Calculated properties

Formula; Space group; System; Theory; Remark; Result
CsK2Sr2Cl7; C2/m; -; r2SCAN+rVV10; -; "energy above the ground-state hull 88 meV atom⁻¹; energy of cohesion 3.85 eV atom⁻¹; theoretical density 2.50 g/cm^3"
Rb2AcOsO6; Fm-3m, cubic; -; DFT (PBEsol); -; volume per atom 16.3 Å^3/atom
Ir2RhAl4; R-3m, rhombohedral; -; DFT-LDA; doubtful: it includes the strain energy of another functional's geometry; formation energy -0.90 eV atom⁻¹
K4(CN)2S; Pbam, orthorhombic; -; HSE06 hybrid DFT; -; theoretical band gap 3.65 eV
TlNb2PS10; Pc, monoclinic; -; r2SCAN+rVV10; -; elastic tensor component C46 -0.4 GPa
Mg4P6N12S; I-43m, cubic; As_S; HSE06 hybrid DFT; -; "(+3/+1) defect level above the top of the valence band 0.36 eV; (+3/+1) defect level below the bottom of the conduction band 5.99 eV; (+1/0) defect level above the top of the valence band 1.13 eV; (+1/0) defect level below the bottom of the conduction band 5.22 eV; (0/-1) defect level above the top of the valence band 2.39 eV; (0/-1) defect level below the bottom of the conduction band 3.96 eV"
BiScTe3; R3m, rhombohedral; -; r2SCAN+rVV10; -; "band gap pressure coefficient -217 meV/GPa; theoretical dE_g/d ln V 6.70 eV; theoretical volume deformation potential of the minimum direct band gap 3.15 eV; modulus of hydrostatic compression 30.9 GPa"
LaMnCo2; R-3m, rhombohedral; -; r2SCAN meta-GGA; -; "electric field gradient (EFG) Vzz at lanthanum nuclei -13.7 ×10²¹ V/m²; (Vxx − Vyy)/Vzz at the La site 0.00; absolute value of eQV_zz/h at the lanthanum nucleus 68.3 MHz; highest pure quadrupole resonance frequency of lanthanum 14.6 MHz; electric field gradient (EFG) Vzz at manganese nuclei 10.3 ×10²¹ V/m²; (Vxx − Vyy)/Vzz at the Mn site 0.00"
K2TcI4Cl2; C2/m, monoclinic; -; r2SCAN+rVV10; -; "electron effective mass me* along the b direction 3.6 m_e; c-axis electron effective mass 5.5 m_e"
P6_3/mmc Co(0001) deposited on Fm-3m Au(100), fit 2; -; -; r2SCAN+rVV10; -; "ideal work of separation 3.14 J/m2; shortest interatomic distance across the interface 2.55 Å; Φ(Co) − Φ(Au) -0.0237 eV"
Mg2Pd2Si; C2/c; -; r2SCAN meta-GGA; -; "plasma energy 4.55 eV; Fermi velocity vF (rms) 6.52 ×10⁵ m/s; λ × ρ0 16.5 ×10⁻¹⁶ Ω m²; minimum plasma energy ħω_p 3.40 eV; ωp,max 5.66 eV; ρ × λ (best axis) 11.0 ×10⁻¹⁶ Ω m²"
RbTlHg2F8; P2/m; -; HSE06 hybrid DFT; -; "theoretical minimum direct band gap 4.12 eV; bandgap calculated with spin–orbit coupling (SOC) 3.49 eV; theoretical direct band gap with SOC 4.02 eV"